| Compound | Symmetry | Functional | Mean interband ε2 from 800 to 2500 nm |
|---|---|---|---|
| C14 Be2W | #194 | DFT (r2SCAN) | 34 |
| Sc6PdP2Se3 | C2/m | DFT (r2SCAN) | 22 |